Computed values

HfS2 (#61)
functional: DFT-r2SCAN
volume of the unit cell: 471.6 Å³
number of atoms in the cell: 24

Ni2GaSnAl (#10)
functional: SevenNet-l3i5 (machine-learned potential)
volume of the unit cell: 154.4 Å³
number of atoms in the cell: 10
volume per atom: 15.44 Å³